C19H12ClF3O3 (P-1) by r2SCAN+rVV10 → average Bader charge of C 0.21 e, average Bader charge of O -1.18 e, average Bader charge of Cl -0.25 e, average Bader charge of F -0.68 e